{"formula": "C16H15IN2", "sg": "P-1, #2", "xc": "r2SCAN+rVV10", "field gradient Vzz (I) [×10²¹ V/m²]": -4.37, "field gradient's asymmetry (I)": 0.93, "quadrupole coupling size (I) [MHz]": 72.8, "highest NQR line (I) [MHz]": 19.5}
{"formula": "Pt7Pd2Ca2Sr", "sg": "R-3m, #166", "xc": "r2SCAN meta-GGA", "mean interband ε2 from 800 to 2500 nm": 44}
{"formula": "KNaCuP", "sg": "P21/m", "xc": "r2SCAN + spin-orbit coupling", "valence spin splitting [meV]": 0.00, "valence spin splitting coefficient α [eV Å]": 0.00, "conduction spin splitting [meV]": 0.00, "conduction spin splitting coefficient α [eV Å]": 0.00}
{"formula": "NbZrN2", "sg": "P63/mmc, #194", "xc": "r2SCAN, from the Fermi surface", "mean plasma frequency [eV]": 4.89}